Computed values

Heusler Co2FeGa
functional: r2SCAN, with independent particles
film's extinction coefficient k at 365 nm: 2.89
film's refractive index n at 365 nm: 1.97

Sc4Ru5In [R-3m]
functional: r2SCAN, with independent particles
film's extinction coefficient k at 365 nm: 2.33
film's refractive index n at 365 nm: 3.35